Formula & Symmetry & Case & Theory & Mode-averaged phonon linewidth normalized by frequency at 300 K with the r2SCAN meta-GGA [%] & off-diagonal share of κ$_{lat}$ at 300 K with the r2SCAN meta-GGA [%] \\
\hline
Ag$_2$V$_2$Te$_3$ & P6$_3$/mmc, no. 194 & temperature: 300 & Boltzmann equation in r2SCAN & 7.8 & 24 \\